Q: What does r²SCAN give for Ba2SbCl (#166)?
A: The magnetic moment is 0.00 μB per formula unit.

Q: What does r²SCAN give for Zr5N6 (#164)?
A: The magnetic moment is 0.00 μB per formula unit.

Q: What does r²SCAN give for NbScS2 (#11)?
A: The magnetic moment is 0.00 μB per formula unit.

Q: What does HSEsol give for TaCu3Te2Se2 (#35)?
A: The magnetic moment is 0.00 μB per formula unit.